Calculated properties

strontium calcium palladium germanide SrCaPd5Ge2 (space group P4/mmm, no. 123)
functional: r²SCAN
elastic constant (C11): 120 GPa
elastic constant (C12): 67.8 GPa
elastic constant (C13): 82.4 GPa
elastic constant (C33): 121 GPa
elastic constant (C44): 40.0 GPa
elastic constant (C66): 21.3 GPa

strontium bismuth gallium selenide Sr2BiGaSe5 (space group Cmc21, no. 36)
functional: r2SCAN+rVV10
mean phonon frequency (Sr): 104 cm-1
mean phonon frequency (Bi): 82 cm-1
mean phonon frequency (Ga): 171 cm-1
mean phonon frequency (Se): 130 cm-1

Li2Ta2SeS3 (space group P3m1, no. 156), -1.5% uniaxial strain parallel to [1-100]
functional: r²SCAN
remark: without LO-TO splitting
highest zone-center phonon: 455 cm⁻¹

Zn2MoO4(TeO3) (space group P21, no. 4)
functional: r²SCAN
lattice thermal conductivity in its best direction at 300 K by the Boltzmann equation in r2SCAN: 1.70 W/(m K)

Ti2FeNi intermetallic (space group P4/mmm, no. 123)
functional: r²SCAN
magnetisation: 0.077 T
spin polarisation at Fermi level: -9 %

gadolinium tin sulfide Gd2SnS5 (space group Pbam, no. 55), absolute temperature 600 K
functional: r²SCAN
frequency below which heat is carried (50%): 58 cm-1
frequency below which heat is carried (90%): 152 cm-1

Sc3Au2Zn intermetallic (space group P4/mmm, no. 123)
functional: r²SCAN
states at the Fermi level: 0.62 per eV per atom

Gd2Pd2Cd (space group P4/mbm)
functional: r²SCAN
mean Bader basin volume (Gd): 18.2 Å³
mean Bader basin volume (Pd): 24.7 Å³
mean Bader basin volume (Cd): 26.1 Å³

C8H10BaN4O8 (space group P-1, no. 2)
functional: r2SCAN+rVV10
shear modulus: 12.8 GPa
Young's modulus: 34.2 GPa
Poisson ratio: 0.34
density: 2.40 g/cm³
hydrostatic bulk modulus: 29.1 GPa
universal anisotropy index: 9.9

La4BiTeS2 (space group Imma, no. 74)
functional: HSE
calculated band gap: 0.00 eV

Ba2IrGa6 (space group P-3m1)
functional: r²SCAN
remark: elastically unstable
density: 6.85 g/cm³

ytterbium copper antimonide YbCuSb2 (space group P4/nmm, no. 129)
functional: r²SCAN
states at the Fermi level per eV per atom of its element (Yb 5d): 0.28
states at the Fermi level per eV per atom of its element (Yb 4f): 1.04
states at the Fermi level per eV per atom of its element (Cu 3d): 0.13
states at the Fermi level per eV per atom of its element (Sb 5s): 0.031
states at the Fermi level per eV per atom of its element (Sb 5p): 0.41